Computed values

DFT (r2SCAN) gives BaNiPuS3 [Cmcm, orthorhombic] a ρλ along the worst axis of 577 ×10⁻¹⁶ Ω m² and a spin polarization P of the electric current of 100 %.
Meep, on r2SCAN with the gap of HSE06 predicts that Bi3InTa4O16 [P1, triclinic] has a metalens zone efficiency at 365 nm of 85.9 %.